DFT results

When rhombohedral CaMg₂WO₆ (R3) is calculated with r2SCAN meta-GGA, the r2SCAN gap without SOC is 3.81 eV. We ran r2SCAN meta-GGA on C11H9AuCl3N (P-1) and found that its r2SCAN gap without SOC is 1.87 eV. We ran r2SCAN meta-GGA on monoclinic C₁₆H₁₇BrO₄ (P2₁) and found that its r2SCAN gap without SOC is 3.51 eV. When cubic Ca₆ZrS₈ (Fm3̄m) is calculated with r2SCAN meta-GGA, the r2SCAN gap without SOC is 2.47 eV. When cubic Rb₄SrU₃S₁₂ (Im3̄m) is calculated with r2SCAN meta-GGA, the r2SCAN gap without SOC is 0.66 eV. When rhombohedral SrPtCl₆ (R3̄m) is calculated with r2SCAN meta-GGA, the r2SCAN gap without SOC is 1.81 eV. We ran r2SCAN meta-GGA on rhombohedral Ba₂Ti₇O₁₆ (R3̄) and found that its r2SCAN gap without SOC is 2.86 eV. When monoclinic La₂Ti₂O₅Se₂ (C2/m) is calculated with r2SCAN meta-GGA, the r2SCAN gap without SOC is 0.95 eV. When C7H8N2O8 (P-1) is calculated with r2SCAN meta-GGA, the r2SCAN gap without SOC is 2.82 eV. We ran r2SCAN meta-GGA on monoclinic RbNaBeBr₄ (P2₁/m) and found that its r2SCAN gap without SOC is 5.11 eV. We ran r2SCAN meta-GGA on monoclinic CsRbVS₃ (C2/m) and found that its r2SCAN gap without SOC is 0.89 eV. When C6H8O5 (P2/c) is calculated with r2SCAN meta-GGA, the r2SCAN gap without SOC is 3.09 eV. When monoclinic C₁₀H₁₈O₇ (P2₁) is calculated with r2SCAN meta-GGA, the r2SCAN gap without SOC is 5.36 eV. We ran r2SCAN meta-GGA on orthorhombic Li₈Bi₂Po (Immm) and found that its r2SCAN gap without SOC is 1.05 eV. We ran r2SCAN meta-GGA on KNa2AsS4 (I-42m) and found that its r2SCAN gap without SOC is 2.31 eV. When triclinic C₄H₆AgN₃O₃S (P1̄) is calculated with r2SCAN meta-GGA, the r2SCAN gap without SOC is 2.91 eV. When C7H4BrN3O2 (P21/c) is calculated with r2SCAN meta-GGA, the r2SCAN gap without SOC is 1.88 eV. We ran r2SCAN meta-GGA on monoclinic Ca₄BiAsBr₂ (P2/m) and found that its r2SCAN gap without SOC is 1.10 eV. We ran r2SCAN meta-GGA on Cs2PbV2O7 (R-3m) and found that its r2SCAN gap without SOC is 3.48 eV. When CaSc2O4 (Fd-3m) is calculated with r2SCAN meta-GGA, the r2SCAN gap without SOC is 4.31 eV. When C7H4Cl2N4 (P21/c) is calculated with r2SCAN meta-GGA, the r2SCAN gap without SOC is 3.23 eV. When orthorhombic LiScTeS₄ (Imma) is calculated with r2SCAN meta-GGA, the r2SCAN gap without SOC is 0.95 eV. When trigonal Rb₃CaPb₂F₉ (P3̄m1) is calculated with r2SCAN meta-GGA, the r2SCAN gap without SOC is 4.55 eV. We ran r2SCAN meta-GGA on orthorhombic Ba₃ThSe₇ (Imm2) and found that its r2SCAN gap without SOC is 1.20 eV. We ran r2SCAN meta-GGA on trigonal ZrSn₂O₆ (P3̄1m) and found that its r2SCAN gap without SOC is 3.95 eV. When Hg5At2 (C2/m) is calculated with r2SCAN meta-GGA, the r2SCAN gap without SOC is 0.68 eV. We ran r2SCAN meta-GGA on beta-In(IO₃)₃ and found that its r2SCAN gap without SOC is 3.57 eV. When trigonal TlYHgF₆ (P312) is calculated with r2SCAN meta-GGA, the r2SCAN gap without SOC is 3.36 eV. We ran r2SCAN meta-GGA on tetragonal BeSb₂O₆ (P4₂/mnm) and found that its r2SCAN gap without SOC is 2.36 eV. We ran r2SCAN meta-GGA on tetragonal InPaGe₂O₈ (I4̄m2) and found that its r2SCAN gap without SOC is 3.49 eV. We ran r2SCAN meta-GGA on elpasolite K₂LiScF₆ (Fm3̄m) and found that its r2SCAN gap without SOC is 7.67 eV.